{"formula": "KFeAsO4", "sg": "R-3", "xc": "r²SCAN+U", "total spin moment per formula unit [μB]": 0.00}
{"formula": "FeBiSr₂O₆", "sg": "Fm3̄m", "xc": "r²SCANh", "net moment [μB/formula unit]": 0.00}
{"formula": "AlPd₂Mn", "sg": "I4/mmm", "xc": "HSE06", "remark": "not the ground state", "magnetic moment [μB per formula unit]": 0.00}
{"formula": "La2ZnAs4", "sg": "I-4m2", "xc": "r²SCAN", "total magnetic moment per formula unit [μB]": 0.00}